Calculated properties

[r²SCAN] Cu4Zn5 (I4/mmm): Cu 3d projected DOS at the Fermi level (states/eV per Cu atom) = 0.069, Zn 3d projected DOS at the Fermi level (states/eV per Zn atom) = 0.006
[r²SCAN] YSb3S6 (Pmn21, orthorhombic): magnetization M = 0.0 μ_B/atom
[r²SCAN] Rb5OsO6 (C2/m): Os local moment = 0.41 μB
[r2SCAN+rVV10] Rh(110)–ML phosphorene interface (remark: the sheet didn't stay whole): unrelaxed separation energy per unit area = 5.492 J/m2, out-of-plane spacing between the 2D layer and the electrode = 1.58 Å, contact work function = 4.527 eV
[r2SCAN+rVV10 with HSE06 band edges] BP(111)A/Ca2SnO4(010) heterointerface, fit 2: valence band lineup (film measured from the substrate) = 2.23 eV, conduction band lineup (film measured from the substrate) = -0.297 eV
[r2SCAN+rVV10] francium lithium europium chloride (Fr2LiEuCl6) (Fm-3m, cubic): electron density-of-states effective mass = 3.4 m₀, conduction-band effective DOS at 300 K = 1.6e+20 cm⁻³, E_CBM(opposite spin) − E_CBM = 4.09 eV, effective mass (holes) = 2.5 m₀, hole DOS mass mdh = 4.6 m₀, effective valence band density of states (300 K) = 2.5e+20 cm⁻³
[HSE06] AlCuGeS4 (I-4, tetragonal): ion-clamped dielectric constant = 5.82, refractive index = 2.41, double refraction = 0.048, sub-gap reflectivity R = 0.171, αel = 20.7 Å³ per formula unit
[r2SCAN+rVV10] lanthanum ruthenium fluoride (LaRuF7) (P21/c, monoclinic) (remark: the magnetic order is undecided): maximum magnetic moment on an individual atom = 1.16 μB, saturation magnetic polarisation Js = 0.00 T, FM stabilisation energy against the most favourable competing order = 0.0 meV per magnetic atom
[r2SCAN+rVV10] Sr3GaP3 (Cmce), (201) surface, ending in Sr over P, P, Sr and Ga: surface energy per unit area = 0.9 J/m2
[PBEsol] scandium indium aluminum nitride (Sc2InAlN4) (P2/m, monoclinic): E_form = -1.2 eV per atom
[HSE06] MnF5 (P21), (021) surface, ending in F (out of MnF4) over half a plane of F, half a plane of F, Mn (out of MnF), half a plane of F and F, from the bulk band edges (remark: The electron affinity lies outside the usual range, so it may be wrong): surface ionization potential = 11.6 eV
[r2SCAN with independent particles and HSE06's gap, at long wavelengths] strontium tin sulfide (SrSn3S4) (R3m, rhombohedral), gap: HSE06, wavelength: 589, thickness: 500: static refractive index in the independent-particle approximation = 3.04, IPA birefringence Δn(0) in the static limit = 0.046
[r²SCAN] iron copper antimonide (FeCuSb) (P4/nmm, tetragonal): resistivity–mean free path product along the worst axis = 26.0 ×10⁻¹⁶ Ω m², current spin polarization = 63 %
[r²SCAN] Ba2YZn6 (P6/mmm): resistivity–mean free path product along the worst axis = 16.7 ×10⁻¹⁶ Ω m²
[r²SCAN] vanadium rhodium arsenide (VRhAs) (Pnma, orthorhombic), (001)-oriented surface, top layer V, then As: surface energy per unit area = 1.8 J/m2
[r2SCAN with HSE06 band edges] La3ZnAlS7 (P63), Zn vacancy: N_unpaired (q = +2) = 0.00, N_unpaired (q = +1) = 1, N_unpaired (q = 0) = 0.00, N_unpaired (q = -2) = 0.00
[r²SCAN] scandium selenide (Sc5Se6) (C2/m, monoclinic), (001)-oriented surface, top layer half a plane of Sc, then 3 Se: outward relaxation of surface Sc atoms relative to the slab center = -0.59 Å
[r²SCAN] Y-Sn compound YSn5 (Pmmn, orthorhombic): hyperbolic window width = 0.00 eV, mean interband ε″ (800–2500 nm) = 77
[r²SCAN] Ba-Ag-Al-Sn compound Ba2Ag3AlSn4 (P-4m2, tetragonal): ε2^inter(0.5 eV) = 36, ε2^inter(0.75 eV) = 23, ε2^inter(1 eV) = 14, ε2^inter(1.25 eV) = 10, ε2^inter(1.5 eV) = 12, ε2^inter(2 eV) = 15
[r2SCAN+rVV10 with HSE06 band edges] zinc-blende indium phosphide, strontium substituting for indium (SrIn), defect formation energy minimized over growth conditions: formation energy (charge +1, Fermi level at VBM) = 2.38 eV, formation energy (charge 0, Fermi level at VBM) = 2.57 eV, formation energy (charge -1, Fermi level at VBM) = 3.04 eV
[EAM (force field)] Ti-Co-Ni compound Ti4CoNi7 (P2/m, monoclinic): Hill-averaged shear modulus GH = 67.38 GPa, E_VRH = 175.2 GPa, ω_max(Γ) of the simulation cell = 405.6 cm^-1, Hill-averaged Poisson ratio = 0.300, polycrystalline longitudinal elastic wave velocity vl = 5.761 km s⁻¹, polycrystalline transverse sound velocity = 3.081 km s⁻¹
[r²SCAN] Mg-Rh-Ga compound Mg4Rh5Ga (P4/mmm, tetragonal): single-crystal elastic constant C11 = 230 GPa, single-crystal elastic constant C12 = 101 GPa, single-crystal elastic constant C13 = 99.5 GPa, single-crystal elastic constant C33 = 211 GPa, single-crystal elastic constant C44 = 84.0 GPa, single-crystal elastic constant C66 = 83.6 GPa
[r²SCAN] Cd4BeS5 (I-4) (remark: signs depend on the cell's orientation): piezoelectric tensor component e14 = 0.22 C/m2, piezoelectric tensor component e15 = 0.15 C/m2, piezoelectric tensor component e31 = 0.17 C/m2, piezoelectric tensor component e36 = 0.21 C/m2
[PBEsol] cobalt nitride (Co8N) (Fm-3m, cubic): calculated VBM–CBM gap = 0.0 eV
[r2SCAN+U] W2CoLa2Sr2O12(0001) surface (R-3m, rhombohedral), top layer Sr, then 3 O: outward relaxation of surface Sr atoms relative to the slab center = -0.35 Å
[r²SCAN] Cr-Mn-Al compound Cr2MnAl (Immm, orthorhombic): distance between the nearest chromium and manganese atoms = 2.58 Å, distance between the nearest manganese and aluminum atoms = 2.61 Å
[r2SCAN+rVV10] WMg2Sr4TeO12 (R-3, rhombohedral): E_form = -2.9 eV per atom
[r²SCAN] MgHg2CdSe4 (I-42m): phonon-induced slope of Eg(T) at 300 K without thermal expansion = -0.04 meV/K, fixed-lattice el-ph contribution to ΔEg(ZPR) = -46 meV, electron-phonon renormalization of the band gap at 300 K (fixed lattice) = -44 meV
[r2SCAN+rVV10 shifted to the HSE06 gap] C7H4AgBrO3 (P21/c, monoclinic): n∞ = 1.90, ion-clamped dielectric constant = 3.59, index of refraction n for 589 nm light = 1.96, birefringence in the long-wavelength limit = 0.342, Δn at 589 nm = 0.384, Abbe number (νd) = 19
[r2SCAN+SOC] Sr3Ba3Sb2N2 (P63/mmc, hexagonal), holes (remark: The undoped crystal's own electrons and holes change the coefficient by 10 μV/K or more up to 10¹⁸ per cm³ at 900 K, and the second set's often at heavier doping and lower temperature too. Those values hang on the gap, and on giving electrons and holes the same relaxation time. r2SCAN usually makes a gap too narrow. HSE06 gives these bands a gap of 1.25 eV): maximum power factor per unit relaxation time (PF/τ) for Seebeck magnitudes ≥ 100 μV/K at 300 K = 2.4 ×10¹⁰ W/(m K² s), maximum power factor per unit relaxation time (PF/τ) for Seebeck magnitudes ≥ 100 μV/K at 600 K = 12 ×10¹⁰ W/(m K² s)
[HSE06] potassium germyl (P21/m, monoclinic): lattice parameter a = 4.826 Å, b = 5.452 Å, lattice parameter c = 6.997 Å, mass density = 2.200 g/cm^3, nearest-neighbor distance averaged over all atoms = 1.859 Å, ∠(a, c) of the conventional cell = 109.7 degrees
[r²SCAN] calcium lanthanum ruthenium oxide (Ca2LaRuO6) (P-1, triclinic): mean phonon frequency ⟨ω⟩ for Ca atoms = 223 cm^-1, mean phonon frequency ⟨ω⟩ for La atoms = 128 cm^-1, mean phonon frequency ⟨ω⟩ for Ru atoms = 263 cm^-1, mean phonon frequency ⟨ω⟩ for O atoms = 393 cm^-1